DFT results

Formula & Space group & Functional & Average distance from W to its 8 nearest neighbors [Å] & Average distance from Ta to its 8 nearest neighbors [Å] \\
\hline
Hf$_2$Sn$_2$TaW$_3$ & No. 8 & GGA-PBEsol & 2.821 & 2.831 \\